crystal & symmetry & method & result \\
\hline
hexagonal BaSrPd$_4$Ge$_2$ & P$\bar{6}$m2 & DFT-r2SCAN & resistivity–mean free path product along the worst axis 249 ×10⁻¹⁶ Ω m² \\
Hf6CoZn2 & P-62m & DFT-r2SCAN & resistivity–mean free path product along the worst axis 22.0 ×10⁻¹⁶ Ω m²; spin polarisation of the current 12 % \\
tetragonal CaZrTiIr$_2$ & I$\bar{4}$m2 & DFT-r2SCAN & resistivity–mean free path product along the worst axis 19.2 ×10⁻¹⁶ Ω m² \\
hexagonal RhGa$_2$Al$_6$ & P$\bar{6}$2m & DFT-r2SCAN & resistivity–mean free path product along the worst axis 20.8 ×10⁻¹⁶ Ω m² \\
monoclinic LaMnSi$_2$ & P2$_1$/m & DFT-r2SCAN & resistivity–mean free path product along the worst axis 37.1 ×10⁻¹⁶ Ω m² \\
orthorhombic Ca$_2$Au$_3$Al$_2$ & Cmcm & DFT-r2SCAN & resistivity–mean free path product along the worst axis 32.7 ×10⁻¹⁶ Ω m² \\
La2Rh4AgSn3 & P-4m2 & DFT-r2SCAN & resistivity–mean free path product along the worst axis 33.4 ×10⁻¹⁶ Ω m² \\
tetragonal Ba$_4$Bi$_2$N & I4/mmm & r²SCAN+rVV10 & resistivity–mean free path product along the worst axis 243 ×10⁻¹⁶ Ω m²; spin polarisation of the current -66 % \\